Formula; Space group; Theory; Result
orthorhombic NpInCuSe3; Cmcm; r2SCAN+rVV10; "mean Cu Bader volume 14.1 Å³; mean In Bader volume 27.4 Å³; mean Np Bader volume 19.8 Å³; mean Se Bader volume 30.0 Å³"
rhombohedral AuHf2C; R-3m; DFT-r2SCAN; "mean Hf Bader volume 13.0 Å³; mean Au Bader volume 25.7 Å³; mean C Bader volume 14.1 Å³"
Fe4OF7; P21; r2SCAN+U; "mean Fe Bader volume 9.3 Å³; mean O Bader volume 14.3 Å³; mean F Bader volume 13.1 Å³"
orthorhombic PuMnBa2S5; Cmc2_1; r2SCAN+rVV10; "mean Ba Bader volume 26.0 Å³; mean Mn Bader volume 13.3 Å³; mean Pu Bader volume 19.0 Å³; mean S Bader volume 30.0 Å³"
cubic GaZnRhCr; F-43m; DFT-r2SCAN; "mean Cr Bader volume 11.4 Å³; mean Rh Bader volume 18.2 Å³; mean Zn Bader volume 11.9 Å³; mean Ga Bader volume 13.3 Å³"
orthorhombic Fe2Y3Ge3; Cmcm; DFT-r2SCAN; "mean Y Bader volume 16.6 Å³; mean Fe Bader volume 16.7 Å³; mean Ge Bader volume 25.2 Å³"
orthorhombic CrSrF5; P2_12_12_1; r2SCAN+U; "mean Sr Bader volume 16.8 Å³; mean Cr Bader volume 7.4 Å³; mean F Bader volume 13.7 Å³"
monoclinic Fe2Mn5; C2/c; DFT-r2SCAN; "mean Mn Bader volume 13.2 Å³; mean Fe Bader volume 13.6 Å³"